r²SCAN with spin–orbit coupling run on CuCd₂InS₄ (I4̄2m) finished: valence split off energy = 0.055 eV, valence spin splitting = 0.00 meV, valence spin splitting coefficient α = 0.06 eV Å, conduction spin splitting = 0.00 meV, conduction spin splitting coefficient α = 0.06 eV Å
r²SCAN with spin–orbit coupling run on AgSbS (Pnma) finished: valence split off energy = 0.15 eV, valence spin splitting = 0.00 meV, valence spin splitting coefficient α = 0.00 eV Å, conduction spin splitting = 0.00 meV, conduction spin splitting coefficient α = 0.00 eV Å
r²SCAN with spin–orbit coupling run on CuGaI₃Cl (P1) finished: valence split off energy = 0.25 eV, valence spin splitting = 13 meV, valence spin splitting coefficient α = 0.27 eV Å, conduction spin splitting = 23 meV, conduction spin splitting coefficient α = 0.27 eV Å
r²SCAN with spin–orbit coupling run on MgCd3S4 (P-43m) finished: valence split off energy = 0.054 eV, valence spin splitting = 1 meV, conduction spin splitting = 0.00 meV
r²SCAN with spin–orbit coupling run on TiAuIn (F4̄3m) finished: valence split off energy = 0.39 eV, valence spin splitting = 0.00 meV, conduction spin splitting = 24 meV, conduction spin splitting coefficient α = 0.44 eV Å
r²SCAN with spin–orbit coupling run on (NH₄)₂SeBr₆ (Fm3̄m) finished: valence split off energy = 0.27 eV, valence spin splitting = 0.00 meV, valence spin splitting coefficient α = 0.00 eV Å, conduction spin splitting = 0.00 meV, conduction spin splitting coefficient α = 0.00 eV Å
r²SCAN with spin–orbit coupling run on BaLaAuSe₃ (Cmcm) finished: valence split off energy = 0.16 eV, valence spin splitting = 0.00 meV, valence spin splitting coefficient α = 0.00 eV Å, conduction spin splitting = 0.00 meV, conduction spin splitting coefficient α = 0.00 eV Å
r²SCAN with spin–orbit coupling run on Na₃Y₂ScS₆ (C2/m) finished: valence split off energy = 0.10 eV, valence spin splitting = 0.00 meV, valence spin splitting coefficient α = 0.00 eV Å, conduction spin splitting = 0.00 meV, conduction spin splitting coefficient α = 0.00 eV Å
r²SCAN with spin–orbit coupling run on AgAlSiTe₄ (I4̄) finished: valence split off energy = 0.71 eV, valence spin splitting = 0.00 meV, valence spin splitting coefficient α = 0.06 eV Å, conduction spin splitting = 0.00 meV, conduction spin splitting coefficient α = 0.06 eV Å
r²SCAN with spin–orbit coupling run on half-Heusler titanium cobalt antimonide finished: valence split off energy = 0.055 eV, valence spin splitting = 0.00 meV, conduction spin splitting = 5 meV, conduction spin splitting coefficient α = 0.10 eV Å
r²SCAN with spin–orbit coupling run on half-Heusler LiAlSi finished: valence split off energy = 0.037 eV, valence spin splitting = 0.00 meV, conduction spin splitting = 0.00 meV
r²SCAN with spin–orbit coupling run on alpha-cesium chloride finished: valence split off energy = 0.20 eV, valence spin splitting = 0.00 meV, valence spin splitting coefficient α = 0.00 eV Å, conduction spin splitting = 0.00 meV, conduction spin splitting coefficient α = 0.00 eV Å
r²SCAN with spin–orbit coupling run on CeRhSb (F4̄3m) finished: valence split off energy = 0.017 eV, valence spin splitting = 0.00 meV, conduction spin splitting = 3 meV
r²SCAN with spin–orbit coupling run on RhSbF₆ (Fm3̄m) finished: valence split off energy = 0.23 eV, valence spin splitting = 0.00 meV, valence spin splitting coefficient α = 0.00 eV Å, conduction spin splitting = 0.00 meV, conduction spin splitting coefficient α = 0.00 eV Å
r²SCAN with spin–orbit coupling run on Ba₂CdAs₂ (Cmc2₁) finished: valence split off energy = 0.19 eV, valence spin splitting = 0.00 meV, valence spin splitting coefficient α = 0.09 eV Å, conduction spin splitting = 0.00 meV, conduction spin splitting coefficient α = 0.08 eV Å